First-principles data

We ran r2SCAN+U on triclinic Li4MnVW2O12 [P1] and found that its magnetization M is 0.00 Bohr magnetons per atom.
When BaZrP2 [R-3m] is calculated with r2SCAN meta-GGA, the magnetization M is 0.00 Bohr magnetons per atom.
When orthorhombic Ni3Rh3Ga2 [Pmmm] is calculated with r2SCAN meta-GGA, the magnetization M is 0.00 Bohr magnetons per atom.
When Nd2CuO4 [I4/mmm] is calculated with PBEsol+SOC, the magnetization M is 0.79 Bohr magnetons per atom.